Simulation summary

r2SCAN+rVV10 run on La23.9Ti13.4O62.7 glass (remark: a learned potential made the glass; this method failed its lab check; its conductivities tend to be low) finished: Allen-Feldman thermal conductivity at 100 K = 0.406 W/m-K, Allen-Feldman thermal conductivity at 150 K = 0.548 W/m-K, Allen-Feldman thermal conductivity at 200 K = 0.649 W/m-K, Allen-Feldman thermal conductivity at 250 K = 0.719 W/m-K, Allen-Feldman thermal conductivity at 400 K = 0.828 W/m-K, Allen-Feldman thermal conductivity at 500 K = 0.860 W/m-K
r2SCAN+rVV10 run on single-layer ZrS3 on a TaS2 electrode finished: unrelaxed work of adhesion = 0.280 J/m2, interlayer spacing at the contact = 3.30 Å, WF of the contact = 6.11 eV, VL shift on addition of the two-dimensional layer = -0.152 eV
r2SCAN meta-GGA run on InMo2N3 (P63/mmc) finished: mass per unit volume = 8.17 g/cm^3, atomization energy per atom = 5.13 eV per atom, electronic density of states at the Fermi level N(EF) = 0.184 per eV per atom
r2SCAN meta-GGA run on La2RuAuN (P4/mmm) finished: Au 5d orbital occupancy per atom = 9.6, occupied Au 5d band center relative to the Fermi level = -4.91 eV, N 2p orbital occupancy per atom = 3.9, occupied N 2p band center relative to the Fermi level = -4.85 eV
r2SCAN with HSE06 band edges run on monoclinic calcium gallate, H at an interstitial site, at the defect's most favorable μ limit finished: formation energy in the +1 charge state with the Fermi level at the valence band maximum = -2.24 eV, formation energy in the -1 charge state with the Fermi level at the valence band maximum = 5.73 eV
r2SCAN with HSE06 band edges run on strontium yttrium oxide (Fd-3m), substitutional N impurity at the O site finished: unpaired electron count at charge +2 = 1, unpaired electron count at charge +1 = 2, unpaired electron count at charge 0 = 1, unpaired electron count at charge -1 = 0.00
r2SCAN with HSE06 band edges run on strontium thioaluminate (Fddd), substitutional Mn impurity at the Al site, Wyckoff position 32h (0.08, 0.3, 0.25) (remark: further charges may be stable) finished: PL FWHM (300 K, electron capture, initial charge 0) = 0.47 eV
r2SCAN with HSE06 band edges run on strontium peroxide (Pnma), substitutional F impurity at the O site, crystallographic site 4c, frac. coords. [0.37, 0.25, 0.57] (remark: further charges may be stable) finished: PL FWHM (300 K, electron capture, initial charge 0) = 0.86 eV
HSE06 + SOC run on lithium hexahydroxoplatinate(IV) (P-3), free carriers (electrons) finished: thermoelectric power (TEP) at 900 K with doping of 1e+18 per cubic centimetre = -794 uV/K, thermoelectric power (TEP) at 900 K with doping of 1e+19 per cubic centimetre = -595 uV/K, thermoelectric power (TEP) at 900 K with doping of 1e+20 per cubic centimetre = -398 uV/K, thermoelectric power (TEP) at 900 K with doping of 1e+21 per cubic centimetre = -208 uV/K
r2SCAN+U run on Ag3Cr(PO4)2 (C2/m) (remark: has imaginary modes) finished: most negative vibrational frequency of the lattice = -84 cm⁻¹, max. phonon frequency = 1161 cm⁻¹, maximum ωLO(Γ) = 1158 cm⁻¹
r2SCAN meta-GGA run on Hf6Sn2Si (P-62m) finished: ΔHf = -0.55 eV per atom
r2SCAN meta-GGA run on NbMo5 (Cmmm) finished: mass per unit volume = 9.917 g/cm^3, average distance from each atom to its closest neighbor = 2.737 Å, lattice constant a = 4.492 Å, lattice parameter b = 9.533 Å, lattice parameter c = 4.479 Å, avg. NN distance at the Nb site (8 neighbors) = 2.758 Å
DFT (PBEsol) run on In2O3 (Pbcn), +1.5% uniaxial strain along [010] (remark: doubtful) finished: total (electronic + ionic) dielectric constant = 14.9
r2SCAN+rVV10 run on SrAuSbSe3 (P21/m) finished: ΔHf = -0.88 eV per atom
r2SCAN+rVV10 run on LiReO2F4 (P-421m) finished: shortest Re–O bond length = 1.68 Å, shortest Re–F bond length = 1.87 Å, shortest Li–F bond length = 1.97 Å
r2SCAN meta-GGA run on Y2Ni4IrGe3 (P-4m2) finished: calculated SOC-corrected band gap = 0.00 eV
r2SCAN meta-GGA run on TiNb2C3 (I4/mmm) finished: ΔHf = -0.78 eV per atom
r2SCAN+U run on NaMnAsO4 (Pnma) finished: electron density-of-states effective mass = 0.43 m_e, Nc at 300 K = 7.1e+18 per cm³, CB1–CB2 separation within the CBM spin channel = 1.26 eV, effective mass of holes = 7.0 m_e, hole density-of-states effective mass = 9.5 m_e, effective density of states for holes at T = 300 K = 7.4e+20 per cm³
DFT (PBEsol) run on Hf2N2O (I4/mmm) (remark: doubtful: two programs disagree under PBEsol) finished: orientation-averaged linear thermal expansion coefficient αL(300 K) = 0.535 ×10⁻⁶ K⁻¹, overall Grueneisen parameter (T = 300 K) = 0.149
r2SCAN meta-GGA run on K2Pt(PO4)2 (P-3) finished: average volume of potassium atoms by Bader partitioning = 19.5 Å^3, average volume of platinum atoms by Bader partitioning = 12.1 Å^3, average volume of phosphorus atoms by Bader partitioning = 2.9 Å^3, average volume of oxygen atoms by Bader partitioning = 14.9 Å^3
r2SCAN+U run on (100) manganese orthosilicate olivine surface, terminated by Mn over 2 O finished: γ_surf = 0.84 J/m2
r2SCAN meta-GGA run on Se solute in Ta at 600 K finished: E_seg,min = -2.887 eV, volume misfit of the solute atom = -1.562 Å^3
r2SCAN+U run on MgMnCm2O6 (P21/c) finished: main component Vzz of the EFG tensor at Mg = -0.174 ×10²¹ V/m², electric field gradient asymmetry η at the magnesium nucleus = 0.64, magnitude of the Mg quadrupole coupling constant = 0.839 MHz, frequency of the uppermost Mg NQR line = 0.236 MHz, main component Vzz of the EFG tensor at Mn = 0.69 ×10²¹ V/m², electric field gradient asymmetry η at the manganese nucleus = 0.45
r2SCAN+U run on Sr2HfVO6 (C2/m) finished: effective mass of electrons = 1.20 m_e
HSE06 hybrid DFT run on TiTaS3Se (P3m1), on the lattice of HfTaS3Se finished: density of states within about 0.2 eV of the Fermi energy = 0.347 states/eV per atom
r2SCAN meta-GGA run on Hf3GeO8 (P-43m), (110) surface, ending in 2 O over 2 Hf and, on the other side, ending in HfGeO4 over 2 O finished: surface energy averaged over both terminations = 1.84 J/m2, energy of occupied surface states above the valence band maximum = 0.95 eV, lowest empty surface level below the bottom of the conduction band = 0.41 eV, mean surface stress (fxx + fyy)/2 (tension positive) = 0.6 N/m
r2SCAN+rVV10 run on Sr2RhIr (Cm) finished: maximum integrated spin magnetization within an atomic sphere = 0.62 Bohr magnetons
r2SCAN with HSE06 band edges run on crystalline V3HfN4 on amorphous HfO2 with 7 O/nm² between them (remark: a learned potential made the glass; doubtful) finished: barrier height ΦBp = 2.445 eV
r2SCAN meta-GGA run on La5Zn4Ge (P4/mmm) finished: cell volume per atom = 26.6 A^3/atom
DD-r2SCANH run on I8BrCl3 (P1) finished: calculated electronic band gap = 2.64 eV
r2SCAN+rVV10 with HSE06 band edges run on ε-GaSe(0001)/Bi2Te2S(0001) interface finished: valence band discontinuity ΔEv (positive if higher in GaSe) = -0.0793 eV, conduction band discontinuity ΔEc (positive if higher in GaSe) = 1.47 eV
r2SCAN+U run on Ba(VO)2(HSeO3)2(SeO3)2 (P21/c) finished: shortest H–O bond length = 1.00 Å, shortest V–O bond length = 1.61 Å, shortest Se–O bond length = 1.69 Å, shortest Ba–O bond length = 2.82 Å